First-principles data

[r²SCAN] Eu2ScNbO7 (Imma): volume of the conventional unit cell (Z = 4) = 571.1 Å³
[PET-OMat-S+D3(BJ) (machine-learned potential)] CaFeOS (P21): cell volume V (Z = 2) = 144.0 Å³
[HSE06] AgScHfSe4 (Pm): volume of the unit cell = 184.0 Å³, number of formula units Z = 1
[PBEsol] Ga7AlP4Bi4 (R3m): unit cell volume (hexagonal axes) = 1227 Å³, number of atoms in the cell = 48
[r²SCAN] BaPdSc2O6 (Cmcm): unit-cell volume (40 atoms) = 628.0 Å³, volume per atom = 15.70 Å³
[r2SCAN+rVV10] La2Ga4O9 (Pbam): volume of the unit cell (30 atoms) = 391.2 Å³
[r²SCAN] Ru3AgCo3 (R3m) (remark: doubtful): cell volume (hexagonal axes, Z = 3) = 278.1 Å³
[PBEsol] BeO (Pm-3n): cell volume = 100.8 Å³, number of atoms in the cell = 12
[r²SCAN] NbB2 (Pmmn): cell volume (Z = 2) = 63.48 Å³
[r²SCAN] SrZrSb2 (R-3m): volume of the unit cell (hexagonal axes, 12 atoms) = 365.6 Å³, volume per atom = 30.47 Å³
[r2SCAN+SOC] Sc3HfZn4 (P4/mmm): unit cell volume (Z = 1) = 145.8 Å³
[r2SCAN+D4] RaGaO6I (P312): unit cell volume = 138.1 Å³, number of formula units Z = 1, volume per atom = 15.34 Å³
[MACE-MPA-0 (machine-learned potential)] Hf3Zr3Zn2O2 (Cm): cell volume V = 334.4 Å³, number of atoms in the cell = 20, volume per atom = 16.72 Å³
[PBE] Ag4Sn (Ccce): unit cell volume = 421.2 Å³, number of formula units Z = 4
[PBEsol] MgHg4SeTe4 (Imm2): volume of the unit cell = 657.4 Å³, number of atoms in the cell = 20
[rVV10] 1T-VSe2: unit cell volume = 62.41 Å³, number of formula units Z = 1
[r2SCAN+U] BaCrF5 (C2/c): unit cell volume (Z = 4) = 489.4 Å³
[SCAN+rVV10] Pd2AuSn (P4/mmm): unit cell volume (Z = 2) = 132.1 Å³
[PBEsol] CdZnS2 (P3m1): cell volume V (4 atoms) = 87.38 Å³, volume per atom = 21.84 Å³
[optB88-vdW] Hf2Ti2CN3 (P4mm): unit cell volume (8 atoms) = 88.24 Å³
[r2SCAN+rVV10] EuRu4Sb12 (Im-3): cell volume (34 atoms) = 805.5 Å³, volume per atom = 23.69 Å³
[PBEsol] Ba2AgAu4Sb3 (P-4m2): unit cell volume (10 atoms) = 251.2 Å³
[r²SCAN] Ti4Mo2C3S3 (C2/c): unit cell volume = 604.8 Å³, number of formula units Z = 4
[r²SCAN] Ca2CdO3 (P-3m1): unit cell volume (6 atoms) = 81.64 Å³, volume per atom = 13.61 Å³